Calculated properties

WMoPtSi$_3$ (Amm2) was studied in DFT-PBEsol, where its volume of the conventional unit cell equals 168.6 Å³ and its number of atoms in the cell equals 12.
Within hybrid DFT (HSE06), MgCd$_3$ZnS$_3$Se$_2$ (Cm) is found to have a unit-cell volume of 501.2 Å³, a number of formula units Z of 2 and a volume per atom of 25.06 Å³.
AgCa$_2$YSe$_4$ (I4/mmm) was studied in r²SCAN+rVV10, where its conventional cell volume equals 397.1 Å³, its number of formula units Z equals 2 and its volume per atom equals 24.82 Å³.
Rb$_2$FeAuF$_6$ (Fm$\bar{3}$m) was studied in r²SCAN+U, where its unit-cell volume (Z = 4) equals 669.2 Å³.
C10H6As4O4 (Fmmm) was studied in HSE06+D3(BJ), where its unit cell volume equals 1389 Å³, its number of formula units Z equals 4 and its volume per atom equals 14.47 Å³.
NaUF4 (P3) was studied in r²SCAN+U, where its conventional cell volume (18 atoms) equals 248.6 Å³.
Ca$_2$LaGa (I4/mmm) was studied in DFT (r2SCAN), where its conventional cell volume (Z = 2) equals 247.2 Å³ and its volume per atom equals 30.90 Å³.
Li$_2$CuGe (F$\bar{4}$3m) was studied in LAK, where its volume of the conventional unit cell equals 212.1 Å³, its number of atoms in the cell equals 16 and its volume per atom equals 13.26 Å³.
In$_5$PbSb$_3$Te (P1) was studied in r²SCAN+rVV10, where its volume of the unit cell equals 357.0 Å³ and its number of atoms in the cell equals 10.
AlWReO$_8$ (P3m1) was studied in r²SCAN+rVV10, where its cell volume V equals 156.6 Å³ and its number of atoms in the cell equals 11.
KAuTe (Pmma) was studied in rev-vdW-DF2, where its cell volume (Z = 2) equals 214.0 Å³.
Within r²SCAN+rVV10, LiTlMgZnS$_4$ (I$\bar{4}$) is found to have a conventional cell volume (Z = 2) of 352.2 Å³.
Within r²SCAN+rVV10, ScZrN$_2$ (R$\bar{3}$m) is found to have a cell volume V (hexagonal axes, Z = 3) of 139.7 Å³.
Within DFT (LDA), TiCo$_3$ (I4/mmm) (remark: doubtful) is found to have a conventional cell volume (8 atoms) of 85.52 Å³ and a volume per atom of 10.69 Å³.
Within MACE-MPA-0 (machine-learned potential), BaAg$_2$Sn$_3$ (P6/mmm) is found to have a unit cell volume of 167.1 Å³ and a number of formula units Z of 1.
Within DFT-PBEsol, CaIr$_2$Si$_2$ (I4/mmm) is found to have a cell volume of 164.4 Å³, a number of formula units Z of 2 and a volume per atom of 16.44 Å³.